DFT results

Mg2LaZn2 (I4/mmm) | HSE06 | bulk modulus: 50 GPa